Calculated properties

Formula	Symmetry	Case	lab value	Functional	Remark	Result
Cs3MnBr5	I4/mcm	-	-	hybrid DFT (HSE06)	-	computed electronic band gap 4.94 eV
zinc-blende MgSe	F-43m	-	band gap = 4.0 eV (zincblende)	DFT-PBEsol	-	computed electronic band gap 2.52 eV
SrY2RhO6	P21/c	(001) surface, ending in YO over YO	-	DFT (r2SCAN)	-	WF 3.80 eV
NbCoTe₂	P3m1	neutral Te-site vacancy (VTe) (4-fold site), 36-atom supercell	-	DD-RSH-CAM	-	computed largest spacing between adjacent energy levels near the Fermi level 0.700 eV; computed energy separation between the highest filled and lowest empty states 0.700 eV
chalcopyrite magnesium silicon phosphide	-	Nb dopant on a Si site (NbSi), 1-in-10 replacement	undoped MgSiP2 (chalcopyrite, I-42d): band gap = 2.03 eV	DFT (LDA)	-	computed largest spacing between adjacent energy levels near the Fermi level 0.892 eV; computed energy separation between the highest filled and lowest empty states 0.118 eV
FrKAu₂	Amm2	-	-	hybrid DFT (HSE06)	-	computed electronic band gap 0.09 eV
(111) YNiBC surface	P4/nmm	without spin polarization	-	DFT-PBEsol	-	WF 3.97 eV
(100) AuSi surface	Cmcm	-	-	DFT (r2SCAN)	-	surface energy γ 0.73 J/m2
Rh₂MnGa	P4/mmm	-	-	DFT (r2SCAN)	-	electronic density of states at the Fermi level N(E_F) 0.38 per eV per atom
Ag₂CuGeSe₄	I4̄	-	-	GAM	doubtful: it includes the strain energy of another functional's geometry	ΔE_f -0.09 eV/atom
V₃Cr₂Mn	P4/mmm	-	-	DFT (r2SCAN)	-	Cr magnetic moment 1.73 μ_B; Mn magnetic moment 2.18 μ_B
Nb₃SeBr₇	P3m1	-	-	r²SCAN+rVV10 shifted to the HSE06 gap	-	static refractive index n(0) 2.66; optical permittivity ε_opt 7.06; index of refraction at 589 nm 2.67; long-wavelength refractive-index anisotropy 0.324; birefringence Δn at 589 nm 0.616; direct optical absorption onset E_onset at 1 μm⁻¹ 1.56 eV